DFT results

Task: estimate the optPBE-vdW result for Cu2Sc2SO3 (Cm).
Answer: cell volume V 225.4 Å³ and number of formula units Z 2

Task: estimate the PBE result for BAl3N4 (Cm).
Answer: unit cell volume 301.9 Å³, number of atoms in the cell 32 and volume per atom 9.435 Å³

Task: estimate the r2SCAN result for Tl2ZnPu3O12 (C2/m).
Answer: unit cell volume (Z = 2) 617.0 Å³

Q: What does r2SCAN+rVV10 give for CsRb2GaBi2 (Ibam)?
A: The unit cell volume (24 atoms) is 1066 Å³.

Q: What does r2SCAN give for CsLi3Pt6 (P-62m)?
A: The cell volume is 196.2 Å³, the number of formula units Z is 1 and the volume per atom is 19.62 Å³.

Q: What does r2SCANh give for Sr2CaWO6 (I4/m)?
A: The cell volume (20 atoms) is 275.0 Å³.

Task: estimate the rVV10 result for Pb2ZnF6 (I4/mmm).
Answer: conventional cell volume 256.2 Å³ and number of formula units Z 2

Task: estimate the r2SCAN+D3(BJ) result for Sc4Se3SCl4 (Fmm2).
Answer: unit cell volume (Z = 4) 1160 Å³ and volume per atom 24.18 Å³